Calculated properties

Ba(N3)2 (space group P21/m); r²SCAN+D4; cell volume 225.0 Å³; number of atoms in the cell 14; volume per atom 16.07 Å³
Zn$_{3}$SiAs$_{2}$Te$_{2}$ (space group P-4m2); r²SCAN+rVV10; unit cell volume (8 atoms) 195.8 Å³
zinc-blende CdS (space group F-43m); GGA-PBEsol; cell volume (Z = 4) 198.4 Å³; volume per atom 24.80 Å³
Cu$_{2}$ZnSiS$_{2}$Se$_{2}$ (space group Fmm2); GGA-PBEsol; cell volume 614.2 Å³; number of formula units Z 4